PBE+U run on hauerite (manganese disulphide) (space group Pa-3) finished: conventional cell volume (12 atoms) = 236.2 Å³